Calculated properties

CaPbZr2O6 (P1) by Meep, on r2SCAN with the gap of HSE06 -> efficiency of a flat lens's zone at 532 nm 40.1 %
BaCaMgTe3 (Pnma) by Meep, on r2SCAN with the gap of HSE06 -> efficiency of a flat lens's zone at 532 nm 68 %